Calculated properties

* Ti₂VMo₂ (R3̄m): PET-OMAD-S (machine-learned potential) cell volume (hexagonal axes) 223.8 Å³, number of atoms in the cell 15